Q: What does r2SCAN meta-GGA give for Ta6VW (space group Cmmm)?
A: The PDOS(E_F) of tantalum 5d orbitals per eV per atom of Ta is 0.85, the PDOS(E_F) of vanadium 3d orbitals per eV per atom of V is 0.96 and the PDOS(E_F) of tungsten 5d orbitals per eV per atom of W is 0.66.

Task: estimate the r2SCAN meta-GGA result for MgPd7Se2 (space group I4/mmm).
Answer: PDOS(E_F) of palladium 4d orbitals per eV per atom of Pd 0.62 and PDOS(E_F) of selenium 4p orbitals per eV per atom of Se 0.93

Q: What does r2SCAN+rVV10 give for Bi2PdSn3Sr3 (space group P-62m)?
A: The PDOS(E_F) of strontium 4d orbitals per eV per atom of Sr is 0.28, the PDOS(E_F) of palladium 4d orbitals per eV per atom of Pd is 0.31, the PDOS(E_F) of tin 5s orbitals per eV per atom of Sn is 0.090, the PDOS(E_F) of tin 5p orbitals per eV per atom of Sn is 0.49, the PDOS(E_F) of bismuth 6s orbitals per eV per atom of Bi is 0.040 and the PDOS(E_F) of bismuth 6p orbitals per eV per atom of Bi is 0.36.

Q: What does r2SCAN meta-GGA give for AgInLa2 (space group Fm-3m)?
A: The PDOS(E_F) of lanthanum 5d orbitals per eV per atom of La is 1.15, the PDOS(E_F) of lanthanum 4f orbitals per eV per atom of La is 0.074, the PDOS(E_F) of silver 4d orbitals per eV per atom of Ag is 0.089, the PDOS(E_F) of indium 5s orbitals per eV per atom of In is 0.025 and the PDOS(E_F) of indium 5p orbitals per eV per atom of In is 0.58.

Q: What does r2SCAN meta-GGA give for CaO4Rh3 (space group Pm-3n)?
A: The PDOS(E_F) of calcium 3d orbitals per eV per atom of Ca is 0.040, the PDOS(E_F) of rhodium 4d orbitals per eV per atom of Rh is 0.96 and the PDOS(E_F) of oxygen 2p orbitals per eV per atom of O is 0.25.

Q: What does r2SCAN meta-GGA give for Au3Zn13 (space group Amm2)?
A: The PDOS(E_F) of gold 5d orbitals per eV per atom of Au is 0.077 and the PDOS(E_F) of zinc 3d orbitals per eV per atom of Zn is 0.010.

Task: estimate the r2SCAN meta-GGA result for Sc2Pd4GaAl (space group P4/mmm).
Answer: PDOS(E_F) of scandium 3d orbitals per eV per atom of Sc 0.60, PDOS(E_F) of palladium 4d orbitals per eV per atom of Pd 0.24, PDOS(E_F) of gallium 4s orbitals per eV per atom of Ga 0.056, PDOS(E_F) of gallium 4p orbitals per eV per atom of Ga 0.53 and PDOS(E_F) of aluminum 3p orbitals per eV per atom of Al 0.53

Task: estimate the r2SCAN meta-GGA result for Al5GaMn4 (space group C2/m).
Answer: PDOS(E_F) of manganese 3d orbitals per eV per atom of Mn 0.62, PDOS(E_F) of gallium 4s orbitals per eV per atom of Ga 0.026, PDOS(E_F) of gallium 4p orbitals per eV per atom of Ga 0.21 and PDOS(E_F) of aluminum 3p orbitals per eV per atom of Al 0.21

Q: What does r2SCAN meta-GGA give for Sc5Co2Sn (space group I4/mcm)?
A: The PDOS(E_F) of scandium 3d orbitals per eV per atom of Sc is 0.68, the PDOS(E_F) of cobalt 3d orbitals per eV per atom of Co is 0.34, the PDOS(E_F) of tin 5s orbitals per eV per atom of Sn is 0.006 and the PDOS(E_F) of tin 5p orbitals per eV per atom of Sn is 0.11.

Q: What does r2SCAN meta-GGA give for Au5CuMg6 (space group Cmmm)?
A: The PDOS(E_F) of copper 3d orbitals per eV per atom of Cu is 0.054 and the PDOS(E_F) of gold 5d orbitals per eV per atom of Au is 0.044.

Task: estimate the r2SCAN meta-GGA result for CaGa2LaPt2 (space group P-3m1).
Answer: PDOS(E_F) of calcium 3d orbitals per eV per atom of Ca 0.35, PDOS(E_F) of lanthanum 5d orbitals per eV per atom of La 0.69, PDOS(E_F) of lanthanum 4f orbitals per eV per atom of La 0.12, PDOS(E_F) of platinum 5d orbitals per eV per atom of Pt 0.25, PDOS(E_F) of gallium 4s orbitals per eV per atom of Ga 0.042 and PDOS(E_F) of gallium 4p orbitals per eV per atom of Ga 0.79

Task: estimate the r2SCAN meta-GGA result for NiCuZnAl (space group P4mm).
Answer: PDOS(E_F) of nickel 3d orbitals per eV per atom of Ni 0.48, PDOS(E_F) of copper 3d orbitals per eV per atom of Cu 0.074, PDOS(E_F) of zinc 3d orbitals per eV per atom of Zn 0.009 and PDOS(E_F) of aluminum 3p orbitals per eV per atom of Al 0.27

Q: What does r2SCAN meta-GGA give for Ba2CuNi2 (space group Immm)?
A: The PDOS(E_F) of barium 5d orbitals per eV per atom of Ba is 0.34, the PDOS(E_F) of nickel 3d orbitals per eV per atom of Ni is 0.33 and the PDOS(E_F) of copper 3d orbitals per eV per atom of Cu is 0.084.

Q: What does r2SCAN meta-GGA give for CoSc3 (space group Immm)?
A: The PDOS(E_F) of scandium 3d orbitals per eV per atom of Sc is 0.88 and the PDOS(E_F) of cobalt 3d orbitals per eV per atom of Co is 0.22.

Task: estimate the r2SCAN meta-GGA result for Mg14GaSn (space group P4/mmm).
Answer: PDOS(E_F) of gallium 4s orbitals per eV per atom of Ga 0.047, PDOS(E_F) of gallium 4p orbitals per eV per atom of Ga 0.52, PDOS(E_F) of tin 5s orbitals per eV per atom of Sn 0.033 and PDOS(E_F) of tin 5p orbitals per eV per atom of Sn 0.44

Task: estimate the r2SCAN meta-GGA result for Pd2PtTi2 (space group Cmcm).
Answer: PDOS(E_F) of titanium 3d orbitals per eV per atom of Ti 0.89, PDOS(E_F) of palladium 4d orbitals per eV per atom of Pd 0.15 and PDOS(E_F) of platinum 5d orbitals per eV per atom of Pt 0.26

Task: estimate the r2SCAN meta-GGA result for Sc3Ir2Cu (space group P4/mmm).
Answer: PDOS(E_F) of scandium 3d orbitals per eV per atom of Sc 0.39, PDOS(E_F) of iridium 5d orbitals per eV per atom of Ir 0.16 and PDOS(E_F) of copper 3d orbitals per eV per atom of Cu 0.12

Task: estimate the r2SCAN+rVV10 result for Ba2YS3 (space group P-3m1).
Answer: PDOS(E_F) of barium 5d orbitals per eV per atom of Ba 0.34, PDOS(E_F) of yttrium 4d orbitals per eV per atom of Y 0.73 and PDOS(E_F) of sulfur 3p orbitals per eV per atom of S 0.036

Task: estimate the r2SCAN meta-GGA result for GeNiRuZn (space group Pmmm).
Answer: PDOS(E_F) of nickel 3d orbitals per eV per atom of Ni 0.44, PDOS(E_F) of ruthenium 4d orbitals per eV per atom of Ru 0.61, PDOS(E_F) of zinc 3d orbitals per eV per atom of Zn 0.011, PDOS(E_F) of germanium 4s orbitals per eV per atom of Ge 0.063 and PDOS(E_F) of germanium 4p orbitals per eV per atom of Ge 0.27

Q: What does r2SCAN meta-GGA give for AgPd15Sn4 (space group P4/mmm)?
A: The PDOS(E_F) of palladium 4d orbitals per eV per atom of Pd is 0.59, the PDOS(E_F) of silver 4d orbitals per eV per atom of Ag is 0.20, the PDOS(E_F) of tin 5s orbitals per eV per atom of Sn is 0.11 and the PDOS(E_F) of tin 5p orbitals per eV per atom of Sn is 0.20.

Task: estimate the r2SCAN meta-GGA result for C2GaMgMn4 (space group P-6m2).
Answer: PDOS(E_F) of manganese 3d orbitals per eV per atom of Mn 0.44, PDOS(E_F) of gallium 4s orbitals per eV per atom of Ga 0.021, PDOS(E_F) of gallium 4p orbitals per eV per atom of Ga 0.12 and PDOS(E_F) of carbon 2p orbitals per eV per atom of C 0.062

Q: What does r2SCAN+rVV10 give for SbTe3Ti3 (space group P6_3/m)?
A: The PDOS(E_F) of titanium 3d orbitals per eV per atom of Ti is 0.79, the PDOS(E_F) of antimony 5s orbitals per eV per atom of Sb is 0.002, the PDOS(E_F) of antimony 5p orbitals per eV per atom of Sb is 0.068, the PDOS(E_F) of tellurium 5s orbitals per eV per atom of Te is 0.004 and the PDOS(E_F) of tellurium 5p orbitals per eV per atom of Te is 0.071.

Q: What does r2SCAN meta-GGA give for PSe4Y5 (space group I4/mmm)?
A: The PDOS(E_F) of yttrium 4d orbitals per eV per atom of Y is 0.68, the PDOS(E_F) of phosphorus 3p orbitals per eV per atom of P is 0.062 and the PDOS(E_F) of selenium 4p orbitals per eV per atom of Se is 0.077.

Task: estimate the r2SCAN meta-GGA result for Al5Hf4Zn2 (space group P2/m).
Answer: PDOS(E_F) of hafnium 5d orbitals per eV per atom of Hf 0.77, PDOS(E_F) of zinc 3d orbitals per eV per atom of Zn 0.021 and PDOS(E_F) of aluminum 3p orbitals per eV per atom of Al 0.18

Task: estimate the r2SCAN meta-GGA result for CaMnN3 (space group Cmcm).
Answer: PDOS(E_F) of calcium 3d orbitals per eV per atom of Ca 0.074, PDOS(E_F) of manganese 3d orbitals per eV per atom of Mn 0.64 and PDOS(E_F) of nitrogen 2p orbitals per eV per atom of N 0.21

Task: estimate the r2SCAN meta-GGA result for CrHf2Ir (space group Fm-3m).
Answer: PDOS(E_F) of hafnium 5d orbitals per eV per atom of Hf 0.42, PDOS(E_F) of chromium 3d orbitals per eV per atom of Cr 1.90 and PDOS(E_F) of iridium 5d orbitals per eV per atom of Ir 0.21

Task: estimate the r2SCAN meta-GGA result for CuMn3Ti4 (space group Pmmm).
Answer: PDOS(E_F) of titanium 3d orbitals per eV per atom of Ti 0.91, PDOS(E_F) of manganese 3d orbitals per eV per atom of Mn 0.84 and PDOS(E_F) of copper 3d orbitals per eV per atom of Cu 0.18

Task: estimate the r2SCAN meta-GGA result for C2CuGaMn4 (space group P-6m2).
Answer: PDOS(E_F) of manganese 3d orbitals per eV per atom of Mn 0.33, PDOS(E_F) of copper 3d orbitals per eV per atom of Cu 0.10, PDOS(E_F) of gallium 4s orbitals per eV per atom of Ga 0.008, PDOS(E_F) of gallium 4p orbitals per eV per atom of Ga 0.10 and PDOS(E_F) of carbon 2p orbitals per eV per atom of C 0.039

Task: estimate the r2SCAN+U result for Ra2Cu2AmNbO8 (space group P4/mmm).
Answer: PDOS(E_F) of radium 6d orbitals per eV per atom of Ra 0.002, PDOS(E_F) of copper 3d orbitals per eV per atom of Cu 0.088, PDOS(E_F) of americium 6d orbitals per eV per atom of Am 0.005, PDOS(E_F) of americium 5f orbitals per eV per atom of Am 1.14, PDOS(E_F) of niobium 4d orbitals per eV per atom of Nb 0.00 and PDOS(E_F) of oxygen 2p orbitals per eV per atom of O 0.029

Q: What does r2SCAN meta-GGA give for Sc2Rh2In (space group Immm)?
A: The PDOS(E_F) of scandium 3d orbitals per eV per atom of Sc is 0.67, the PDOS(E_F) of rhodium 4d orbitals per eV per atom of Rh is 0.41, the PDOS(E_F) of indium 5s orbitals per eV per atom of In is 0.048 and the PDOS(E_F) of indium 5p orbitals per eV per atom of In is 0.62.

Task: estimate the r2SCAN meta-GGA result for AuGa2RhSr (space group P4/nmm).
Answer: PDOS(E_F) of strontium 4d orbitals per eV per atom of Sr 0.35, PDOS(E_F) of rhodium 4d orbitals per eV per atom of Rh 0.29, PDOS(E_F) of gold 5d orbitals per eV per atom of Au 0.13, PDOS(E_F) of gallium 4s orbitals per eV per atom of Ga 0.059 and PDOS(E_F) of gallium 4p orbitals per eV per atom of Ga 0.52

Task: estimate the r2SCAN meta-GGA result for Ag4PdSr (space group F-43m).
Answer: PDOS(E_F) of strontium 4d orbitals per eV per atom of Sr 0.29, PDOS(E_F) of palladium 4d orbitals per eV per atom of Pd 0.14 and PDOS(E_F) of silver 4d orbitals per eV per atom of Ag 0.027